| Compound | Space group | System | Method | Remark | Result |
|---|---|---|---|---|---|
| Na2PtS2 | Immm | (010) surface, 16.5 Å film | mTASK | - | surface ionization energy 4.70 eV |
| Sr3AlO4F | I4/mcm | at 300 K | r²SCAN | - | κ_lat 1.9 W/(m K); κ_L (isotopically pure) 1.9 W/(m K); κ_L at 100 nm grain size 1.7 W/(m K); thermal diffusivity due to phonons 0.78 mm²/s; isochoric heat capacity Cv 2.40 MJ/(m³ K); C_v-weighted anharmonic phonon linewidth as % of frequency 6.2 |
| GaAl3Ag4S8 | C2, no. 5 | - | sX-LDA | doubtful: it includes the strain energy of another functional's geometry | ΔH_mix relative to AgGaS2 (I-42d) and AgAlS2 (I-42d) 0.332 meV/atom |
| KFeB4O6F3 | P21/c | - | HSE06 | - | computed band gap 4.27 eV |
| Cr2SrBa2O8 | P1, no. 1 | - | r2SCAN+U | - | electron density-of-states effective mass 9.0 m_0; conduction band effective density of states N_c at room temperature 6.7e+20 cm^-3; separation between the lowest conduction band and the next one of the same spin 0.01 eV; energy separation to the opposite-spin conduction band minimum 0.86 eV; effective hole mass 9.2 m_0; hole DOS effective mass 5.4 m_0 |
| YLi2NaSb2 | P-3m1, no. 164 | - | r²SCAN | - | distance to the convex hull 0.0 meV/atom; crystal binding energy relative to isolated atoms 3.18 eV per atom; density ρ 4.48 g cm⁻³; formation energy E_f calculated with spin–orbit coupling (SOC) -0.937 eV per atom |
| AgAs2 | P2_1/c, no. 14 | - | HSE06 with spin–orbit coupling | - | intrinsic Seebeck coefficient at 600 K -222 μV K⁻¹; intrinsic Seebeck coefficient at 900 K -144 μV K⁻¹ |
| PdMgLaGe2 | I-4m2, no. 119 | (1 0 1) face, top layer Mg, then Ge | r²SCAN | - | WF 3.54 eV |
| A-La2O3 | - | Ge on the La site next to interstitial O | r²SCAN | - | (3+/2+) thermodynamic transition level above the valence band edge -0.09 eV; (2+/+) thermodynamic transition level above the valence band edge 0.12 eV; (+/-) thermodynamic transition level above the valence band edge 0.93 eV |
| Ag2Ni2Mn3FePd2P6O24 | C2, no. 5 | - | r2SCAN+U | - | maximum local magnetic moment 4.32 Bohr magnetons; μ_0M_s 0.00 T; min(E_non-FM) − E_FM -2 meV per magnetic atom |
| IrBa | R-3m, no. 166 | - | r2SCAN+rVV10 | - | density ρ 7.70 g cm⁻³ |
| VCu3Se2S2 | Cmm2, no. 35 | positive charge carriers (holes) | r2SCAN with spin–orbit coupling | The undoped crystal's own electrons and holes change the coefficient by 10 μV/K or more up to 10¹⁸ per cm³ at 900 K, and the second set's often at heavier doping and lower temperature too. Those values hang on the gap, and on giving electrons and holes the same relaxation time. r2SCAN usually makes a gap too narrow. HSE06 gives these bands a gap of 1.77 eV | (PF/τ)_max (300 K, abs(S) ≥ 100 μV/K) 15 ×10¹⁰ W/(m K² s) |
| In2Mg2Se5 | P-3m1, no. 164 | H in an interstitial position | HSE06 | further charges may be stable | (+/-) thermodynamic transition level above the valence band edge 1.37 eV; (+/-) thermodynamic transition level below the conduction band edge 0.08 eV |
| GeTe2 | I-42d | neutral Te vacancy, Te-rich | r2SCAN+rVV10 | - | defect formation energy (no ionic relaxation) 1.74 eV; change in total magnetic moment 0.0 Bohr magnetons |
| Sn4In2NiSr2 | I4/mmm, no. 139 | - | r²SCAN | - | density of states at the Fermi level 0.43 per eV per atom |
| cubic PbTiO3(100)/cubic Si(100) interface | - | - | r2SCAN+rVV10 | - | shortest film–substrate distance 1.75 Å |
| OsCsF6 | R-3m, no. 166 | - | G0W0+BSE | - | binding energy of the lowest zero-momentum exciton 4.709 eV; spectral position of the lowest-energy bright exciton 4.970 eV; refractive index at 589 nm including excitonic effects 1.522 |
| HgPaCl4 | Imma | - | r2SCAN+rVV10 | - | m_e* along c 3.5 m_0; electron m* (∥ a) 5.2 m_0 |
| Ga3PAsSb | Imm2, no. 44 | - | r²SCAN | without LO-TO splitting | highest-frequency Γ mode without LO–TO splitting 338 cm⁻¹ |
| film of Cr3Ir on a-Al2O3 | - | - | r2SCAN with HSE06 band edges | a learned potential made the glass; doubtful | hole Schottky barrier 4.02 eV |
| PtMnI6 | P-31m, no. 162 | - | r2SCAN+U+rVV10 | - | nearest-neighbour Pt–I distance 2.70 Å; nearest-neighbour Mn–I distance 2.88 Å |
| CdCuAgSiTe4 | I-4, no. 82 | - | r2SCAN with spin–orbit coupling | The undoped crystal's own electrons and holes change the coefficient by 10 μV/K or more up to 10¹⁸ per cm³ at 600 K and up to 10¹⁹ at 900 K, and the second set's often at heavier doping and lower temperature too. Those values, of which some even have their sign reversed, hang on the gap, and on giving electrons and holes the same relaxation time. r2SCAN usually makes a gap too narrow. HSE06 gives these bands a gap of 0.96 eV | a-axis electrical conductivity per relaxation time σ/τ of the undoped material at room temperature 5.8e-05 ×10¹⁸ per Ω m s; a-axis electrical conductivity per relaxation time σ/τ of the undoped material at 600 K 0.023 ×10¹⁸ per Ω m s; a-axis electrical conductivity per relaxation time σ/τ of the undoped material at 900 K 0.25 ×10¹⁸ per Ω m s; relaxation-time-normalized electrical conductivity of the undoped crystal parallel to the c axis at room temperature 5.9e-05 ×10¹⁸ per Ω m s; relaxation-time-normalized electrical conductivity of the undoped crystal parallel to the c axis at 600 K 0.022 ×10¹⁸ per Ω m s; relaxation-time-normalized electrical conductivity of the undoped crystal parallel to the c axis at 900 K 0.21 ×10¹⁸ per Ω m s |
| CuPdNi2 | P4/mmm, no. 123 | - | r²SCAN | - | elastic stiffness C11 250 GPa; elastic stiffness C12 169 GPa; elastic stiffness C13 156 GPa; elastic stiffness C33 237 GPa; elastic stiffness C44 106 GPa; elastic stiffness C66 113 GPa |
| WYO4 | C2, no. 5 | - | r2SCAN+U | - | upper bound on the polarization switching barrier 204 meV/atom |